Compound, Space group, Method, Result
Li3MnVP3O12, "P-1, #2", r2SCAN+U, unit-cell volume (40 atoms) 457.6 Å³; volume per atom 11.44 Å³
RuFr4O4, "I4/m, #87", r2SCAN+rVV10, unit-cell volume (Z = 2) 457.7 Å³; volume per atom 25.43 Å³
RuPt2Sb2As2Te2, Pbca, r2SCAN+rVV10, unit-cell volume 753.1 Å³; number of formula units Z 4; volume per atom 20.92 Å³
TaMgO3, "Pm-3m, #221", DFT-PBEsol, unit-cell volume (Z = 1) 62.43 Å³
Pt3PdLi4, "P-6m2, #187", r2SCAN+rVV10, unit-cell volume (Z = 1) 107.6 Å³; volume per atom 13.45 Å³
La2NiAl4Ge2, I4/mmm, r2SCAN+rVV10, unit-cell volume 359.7 Å³; number of formula units Z 2
CuAlC2O6, R-3, DFT-PBEsol, "unit-cell volume (hexagonal axes, 30 atoms) 269.9 Å³"
mercuric chloride, "Pnma, #62", "PET-MAD (a learned potential that was trained on r2SCAN), at its own relaxed structure and not DFT's", unit-cell volume (Z = 4) 343.9 Å³
In4CsSbAs, "I-4m2, #119", DFT-r2SCAN, unit-cell volume 504.6 Å³; number of atoms in the cell 14
Nb2SrBa3O9, "P-3m1, #164", DFT-r2SCAN, unit-cell volume 235.0 Å³; number of formula units Z 1; volume per atom 15.67 Å³
SnPtCuAg, "F-43m, #216", MACE-MPA-0 (machine-learned potential), unit-cell volume 270.5 Å³; number of formula units Z 4; volume per atom 16.90 Å³
MgGe2S2Se, Immm, DFT-HSE06, unit-cell volume (12 atoms) 239.7 Å³